Computed values

At the r²SCAN level, trigonal AuIn [No. 164] shows a cell volume (4 atoms) of 94.24 Å³ and a volume per atom of 23.56 Å³.